r2SCAN+rVV10 run on WNb2SeS5 (Cm, No. 8) finished: spectral extent of optical hyperbolicity = 0.26 eV, ⟨ε2^inter⟩ (800–2500 nm) = 3.9
r²SCAN run on Co3FeHf2 (R-3m, No. 166) finished: spectral extent of optical hyperbolicity = 0.00 eV, ⟨ε2^inter⟩ (800–2500 nm) = 41
r²SCAN run on Ti2MnCu (P4/mmm) finished: spectral extent of optical hyperbolicity = 0.00 eV, ⟨ε2^inter⟩ (800–2500 nm) = 27
r²SCAN run on AuAg2Mg3 (P-3m1, No. 164) finished: spectral extent of optical hyperbolicity = 0.00 eV, ⟨ε2^inter⟩ (800–2500 nm) = 18
r²SCAN run on GaRh3Mg2 (P-3m1, No. 164) finished: spectral extent of optical hyperbolicity = 0.00 eV, ⟨ε2^inter⟩ (800–2500 nm) = 17
r2SCAN+rVV10 run on BiAg2BaSb (P4/nmm, No. 129) finished: spectral extent of optical hyperbolicity = 0.72 eV, ⟨ε2^inter⟩ (800–2500 nm) = 13
r²SCAN run on Ga5Zn12Y2 (R-3m, No. 166) finished: spectral extent of optical hyperbolicity = 0.00 eV, ⟨ε2^inter⟩ (800–2500 nm) = 71
r²SCAN run on Al2Y3 (P4/mbm, No. 127) finished: spectral extent of optical hyperbolicity = 0.00 eV, ⟨ε2^inter⟩ (800–2500 nm) = 39
r²SCAN run on MgYLa (Cmcm, No. 63) finished: spectral extent of optical hyperbolicity = 0.00 eV, ⟨ε2^inter⟩ (800–2500 nm) = 44
r²SCAN run on Sr3Mg2In3 (Cmcm) finished: spectral extent of optical hyperbolicity = 0.00 eV, ⟨ε2^inter⟩ (800–2500 nm) = 28
r²SCAN run on Sn5La (Immm, No. 71) finished: spectral extent of optical hyperbolicity = 0.00 eV, ⟨ε2^inter⟩ (800–2500 nm) = 55
r²SCAN run on SrMgPd2Ge2 (P-3m1) finished: spectral extent of optical hyperbolicity = 0.01 eV, ⟨ε2^inter⟩ (800–2500 nm) = 21
r²SCAN run on AuY2S (Cmcm, No. 63) finished: spectral extent of optical hyperbolicity = 0.00 eV, ⟨ε2^inter⟩ (800–2500 nm) = 28
r²SCAN run on Ca2LaPt3 (Cmmm) finished: spectral extent of optical hyperbolicity = 0.00 eV, ⟨ε2^inter⟩ (800–2500 nm) = 17
r²SCAN run on RuCaPF (P4/nmm, No. 129) finished: spectral extent of optical hyperbolicity = 0.42 eV, ⟨ε2^inter⟩ (800–2500 nm) = 2.9
r²SCAN run on RhTi6Te2 (P-62m, No. 189) finished: spectral extent of optical hyperbolicity = 0.00 eV, ⟨ε2^inter⟩ (800–2500 nm) = 42
r²SCAN run on AgRh2Sr5 (I4/mcm, No. 140) finished: spectral extent of optical hyperbolicity = 0.00 eV, ⟨ε2^inter⟩ (800–2500 nm) = 28
r²SCAN run on Zn5Ag4Cu (P4/mmm, No. 123) finished: spectral extent of optical hyperbolicity = 0.00 eV, ⟨ε2^inter⟩ (800–2500 nm) = 8.3
r²SCAN run on SnSc5 (Cmmm, No. 65) finished: spectral extent of optical hyperbolicity = 0.00 eV, ⟨ε2^inter⟩ (800–2500 nm) = 35
r²SCAN run on LuNi4As2 (P42/mnm) finished: spectral extent of optical hyperbolicity = 0.00 eV, ⟨ε2^inter⟩ (800–2500 nm) = 42
r²SCAN run on Zn5Ag2Ni (I4/mmm, No. 139) finished: spectral extent of optical hyperbolicity = 0.00 eV, ⟨ε2^inter⟩ (800–2500 nm) = 24
r²SCAN run on ZnPt2Ta (P4/mmm, No. 123) finished: spectral extent of optical hyperbolicity = 0.00 eV, ⟨ε2^inter⟩ (800–2500 nm) = 31
r²SCAN run on Pd3Zr2Sc (P4/mmm, No. 123) finished: spectral extent of optical hyperbolicity = 0.00 eV, ⟨ε2^inter⟩ (800–2500 nm) = 30
r²SCAN run on Ga8Cu3Ca3 (Immm, No. 71) finished: spectral extent of optical hyperbolicity = 0.00 eV, ⟨ε2^inter⟩ (800–2500 nm) = 35